Task: estimate the r²SCAN result for LaIrSb in Pnma.
Answer: states at the Fermi level 0.57 per eV per atom

Q: What does r²SCAN give for HfTcSn in I4/mmm?
A: The states at the Fermi level is 0.36 per eV per atom.